We ran r²SCAN on double perovskite LiSr2ReO6 (space group I4/m) and found that its C_V at 50 K is 44 J/(mol K), its C_V at 100 K is 96 J/(mol K), its C_V at 200 K is 161 J/(mol K), its C_V at 298 K is 196 J/(mol K), its C_V at 600 K is 232 J/(mol K) and its C_V at 1000 K is 243 J/(mol K). We ran PBEsol+DMFT on Mo2Sb3 (space group R-3c) and found that its γ_el is 15.430 mJ/(mol K²).